When the N_Ga defect in GaMg2PN4 (Pmn2_1) (at the chemical potential limit most favorable to the defect) is calculated with r2SCAN with HSE06 band edges, the defect formation energy with EF halfway between the VBM and CBM is 7.59 eV.